Calculated properties

We ran r2SCAN+rVV10 on PbPo [Fm-3m] and found that its cell volume V (Z = 4) is 289.8 Å³. When In2PAs [P3m1, No. 156] is calculated with DFT-PBE, the unit cell volume is 223.9 Å³, the number of formula units Z is 2 and the volume per atom is 27.99 Å³. When As3P [R-3m, No. 166] is calculated with DFT (LDA), the unit cell volume (hexagonal axes, Z = 6) is 464.7 Å³. When Hf2ZrGe2 [Cmmm, No. 65] is calculated with DFT-r2SCAN, the unit-cell volume (Z = 4) is 380.0 Å³. When AlCu [R-3m, No. 166] is calculated with DFT-PBE, the unit cell volume (hexagonal axes) is 82.86 Å³ and the number of atoms in the cell is 6. When ordered Hf0.5Ti0.25Zr0.25O2 [P-42m, No. 111] is calculated with MACE-MPA-0 (machine-learned potential), the volume of the conventional unit cell (12 atoms) is 132.5 Å³. We ran DFT-HSE06 on BaNi6Cr6GeO18 [R-3, No. 148] and found that its unit-cell volume (hexagonal axes, Z = 3) is 976.3 Å³. We ran DFT-PBE on Hf2MoCN2 [P-3m1, No. 164] and found that its unit cell volume (6 atoms) is 68.55 Å³. When Mg2Y2LuIn [P-3m1, No. 164] is calculated with PET-OMAD-S (machine-learned potential), the unit cell volume is 152.7 Å³ and the number of atoms in the cell is 6. We ran r2SCAN+rVV10 on Ba2Pd4AgBi3 [P-4m2] and found that its volume of the conventional unit cell (Z = 1) is 250.2 Å³. When LiSi3As3 [Cmc21, No. 36] is calculated with r2SCAN+rVV10, the cell volume (Z = 4) is 621.9 Å³. When Pb3Ge2Sn [P3m1] is calculated with DFT-PBEsol, the cell volume V is 396.2 Å³, the number of atoms in the cell is 12 and the volume per atom is 33.02 Å³. When Li2AgAl [Fm-3m, No. 225] is calculated with vdW-DF2, the unit cell volume (Z = 4) is 265.4 Å³. When CrAg3 [Pm-3m, No. 221] is calculated with DFT-r2SCAN, the unit cell volume is 68.83 Å³ and the number of atoms in the cell is 4. When TaPd2Al [P4/mmm] is calculated with MS0, the unit cell volume (4 atoms) is 59.26 Å³. We ran DFT-PBEsol on CdBeSe2 [I-42d, No. 122] and found that its volume of the unit cell (Z = 4) is 347.9 Å³.